DFT results

Nb2PdSe2S4 (C2/m, no. 12); r2SCAN+rVV10; bulk resistivity times mean free path along the axis where the product is largest: 759 ×10⁻¹⁶ Ω m²
Ca2LaCu2Ge2 (R-3m, no. 166); r2SCAN+rVV10; 3d-projected local density of states at the Fermi level per eV per calcium atom: 0.46; 5d-projected local density of states at the Fermi level per eV per lanthanum atom: 0.92; 4f-projected local density of states at the Fermi level per eV per lanthanum atom: 0.073; 3d-projected local density of states at the Fermi level per eV per copper atom: 0.14; 4s-projected local density of states at the Fermi level per eV per germanium atom: 0.014; 4p-projected local density of states at the Fermi level per eV per germanium atom: 0.58